RbNaOsF6 (space group P312) by r2SCAN meta-GGA => energy spacing ΔE between the α- and β-spin valence-band tops 0.62 eV